orthorhombic AuP (space group Imma), at a temperature of 600 K by DFT (r2SCAN) → v_median of heat carriers along the axis of smallest κ 1.2 km s⁻¹, median lifetime of phonons carrying heat along the worst-conducting direction 21 ps
V6W5Al (space group Immm) by DFT (r2SCAN) → interband contribution to ε_2 at 0.5 eV 88, interband contribution to ε_2 at 0.75 eV 69, interband contribution to ε_2 at 1 eV 63, interband contribution to ε_2 at 1.25 eV 52, interband contribution to ε_2 at 1.5 eV 39, interband contribution to ε_2 at 2 eV 25